Computed values

Within r2SCAN+rVV10, C₁₀H₁₀Cl₂N₂ (space group No. 2) is found to have an energy above the hull (EAH) of 287 meV/atom, a cohesive energy per atom of 4.79 eV/atom and a density ρ of 1.50 g/cc.

LiCm2OsO6 (space group P21/c) was studied in r²SCAN, where its energy above the hull (EAH) equals 0.0 meV/atom, its cohesive energy per atom equals 6.02 eV/atom, its density ρ equals 10.93 g/cc, its total magnetic moment equals 11 μB per formula unit and its formation enthalpy with spin-orbit coupling equals -2.578 eV/atom.

Within r2SCAN+rVV10, CsLi2LaI6 (space group R-3) is found to have an energy above the hull (EAH) of 50 meV/atom, a cohesive energy per atom of 3.27 eV/atom, a density ρ of 3.77 g/cc and a formation enthalpy with spin-orbit coupling of -1.556 eV/atom.

Within r2SCAN+rVV10, K2Hg3Si2S8 (space group C2) is found to have an energy above the hull (EAH) of 0.0 meV/atom, a cohesive energy per atom of 3.36 eV/atom, a density ρ of 4.41 g/cc and a formation enthalpy with spin-orbit coupling of -0.805 eV/atom.

Within r2SCAN+U+rVV10, CoNaBr₃ (space group No. 40) is found to have an energy above the hull (EAH) of 58 meV/atom and a density ρ of 3.52 g/cc.

Within r2SCAN+rVV10, UAc₂K₂S₆ (space group No. 12) is found to have an energy above the hull (EAH) of 92 meV/atom, a cohesive energy per atom of 5.13 eV/atom, a density ρ of 4.56 g/cc and a formation enthalpy with spin-orbit coupling of -2.040 eV/atom.

CaBa₂P₂ (space group No. 14) was studied in r2SCAN+rVV10, where its energy above the hull (EAH) equals 0.0 meV/atom, its cohesive energy per atom equals 4.06 eV/atom and its density ρ equals 3.78 g/cc.

Within r2SCAN+rVV10, HgRb₂TeO₄ (space group No. 82) is found to have an energy above the hull (EAH) of 154 meV/atom, a cohesive energy per atom of 3.26 eV/atom, a density ρ of 4.77 g/cc and a formation enthalpy with spin-orbit coupling of -1.204 eV/atom.

Within r2SCAN+rVV10, Ba₄As₂Se (space group No. 227) is found to have an energy above the hull (EAH) of 126 meV/atom, a cohesive energy per atom of 4.06 eV/atom and a density ρ of 4.08 g/cc.

Fe₅Li₆O₁₂ (space group No. 5) was studied in r2SCAN+U, where its energy above the hull (EAH) equals 43 meV/atom and its density ρ equals 4.08 g/cc.

Within r2SCAN+U, NaLi₂MnCO₇P (space group No. 2) is found to have an energy above the hull (EAH) of 22 meV/atom and a density ρ of 2.84 g/cc.

Bi2TeSeCl2 (space group P3m1) was studied in r2SCAN+rVV10, where its energy above the hull (EAH) equals 17 meV/atom, its cohesive energy per atom equals 2.91 eV/atom, its density ρ equals 6.14 g/cc and its formation enthalpy with spin-orbit coupling equals -0.666 eV/atom.

Rb2Ba2NpO6 (space group C2/m) was studied in r2SCAN+U, where its energy above the hull (EAH) equals 21 meV/atom and its density ρ equals 5.31 g/cc.

MoLi₂SiN₄ (space group No. 82) was studied in r²SCAN, where its energy above the hull (EAH) equals 70 meV/atom, its cohesive energy per atom equals 4.96 eV/atom and its density ρ equals 3.56 g/cc.

In the lab, K2Mg(CO3)2 (R-3m) shows a density of 2.671 g/cm³ (single crystal). K2Mg(CO3)2 (space group R-3m) was studied in r²SCAN, where its energy above the hull (EAH) equals 0.0 meV/atom, its cohesive energy per atom equals 5.30 eV/atom and its density ρ equals 2.80 g/cc.

C₁₅H₁₅MnN₄O₅ (space group No. 2) was studied in r2SCAN+rVV10, where its energy above the hull (EAH) equals 241 meV/atom, its cohesive energy per atom equals 4.98 eV/atom and its density ρ equals 1.66 g/cc.

Within r2SCAN+rVV10, MnBa₃S₅ (space group No. 140) is found to have an energy above the hull (EAH) of 51 meV/atom, a cohesive energy per atom of 4.72 eV/atom and a density ρ of 4.34 g/cc.

Within r2SCAN+U, Sr10Cu5W4MoO30 (space group I4/m) is found to have an energy above the hull (EAH) of 15 meV/atom and a density ρ of 6.70 g/cc.

Within r²SCAN, Zn₂AsPO₇ (space group No. 8) is found to have an energy above the hull (EAH) of 13 meV/atom, a cohesive energy per atom of 4.47 eV/atom and a density ρ of 4.60 g/cc.

Within r²SCAN, PaK₃Ge₂O₈ (space group No. 164) is found to have an energy above the hull (EAH) of 42 meV/atom, a cohesive energy per atom of 5.22 eV/atom, a density ρ of 4.54 g/cc and a formation enthalpy with spin-orbit coupling of -2.410 eV/atom.

Cs3AlO3 (space group P21/c) was studied in r²SCAN, where its energy above the hull (EAH) equals 0.0 meV/atom, its cohesive energy per atom equals 4.11 eV/atom and its density ρ equals 4.75 g/cc.

Experimentally, TiK2O3 (Cmcm) has a density of 3.1 g/cm³. Within r²SCAN, TiK₂O₃ (space group No. 63) is found to have an energy above the hull (EAH) of 0.0 meV/atom, a cohesive energy per atom of 5.14 eV/atom and a density ρ of 3.04 g/cc.

Within r2SCAN+U, NbURb₂O₆ (space group No. 225) is found to have an energy above the hull (EAH) of 27 meV/atom and a density ρ of 6.76 g/cc.

SnInBiBr₆ (space group No. 163) was studied in r2SCAN+rVV10, where its energy above the hull (EAH) equals 78 meV/atom, its cohesive energy per atom equals 2.72 eV/atom, its density ρ equals 4.62 g/cc and its formation enthalpy with spin-orbit coupling equals -0.721 eV/atom.

Within r2SCAN+U, CrMnMg₃₀O₃₂ (space group No. 123) is found to have an energy above the hull (EAH) of 24 meV/atom and a density ρ of 3.72 g/cc.

LuO₂H (space group No. 11) was studied in r²SCAN, where its energy above the hull (EAH) equals 0.0 meV/atom, its cohesive energy per atom equals 5.93 eV/atom and its density ρ equals 8.36 g/cc.

Within r²SCAN, Na₃K₂P₃O₁₀ (space group No. 15) is found to have an energy above the hull (EAH) of 0.0 meV/atom, a cohesive energy per atom of 4.87 eV/atom and a density ρ of 2.62 g/cc.

C2H6Cd (space group P21/c) was studied in r2SCAN+rVV10, where its energy above the hull (EAH) equals 193 meV/atom, its cohesive energy per atom equals 3.44 eV/atom and its density ρ equals 2.65 g/cc.

Experiment gives HgF2 (Fm-3m) a cohesive energy of 2.25 eV per atom (heats of formation) and a formation enthalpy of -405 kJ/mol, or -1.4 eV/atom (298 K). Within r²SCAN, fluorite-type HgF₂ is found to have an energy above the hull (EAH) of 0.0 meV/atom, a cohesive energy per atom of 2.35 eV/atom, a density ρ of 9.28 g/cc and a formation enthalpy with spin-orbit coupling of -1.591 eV/atom.

In the lab, V2CsO5 (P21/c) shows a density of 3.87 g/cm³ (monoclinic). V₂CsO₅ (space group No. 14) was studied in r2SCAN+U, where its energy above the hull (EAH) equals 0.0 meV/atom and its density ρ equals 3.79 g/cc.

Experiment gives InO2H (Pmn21) a density of 6.25 g/cm³ (X-ray density). InO₂H (space group No. 198) was studied in r²SCAN, where its energy above the hull (EAH) equals 35 meV/atom, its cohesive energy per atom equals 4.14 eV/atom and its density ρ equals 6.44 g/cc.

NpScCsS₅ (space group No. 63) was studied in r2SCAN+rVV10, where its energy above the hull (EAH) equals 0.0 meV/atom, its cohesive energy per atom equals 4.93 eV/atom, its density ρ equals 4.68 g/cc and its formation enthalpy with spin-orbit coupling equals -1.764 eV/atom.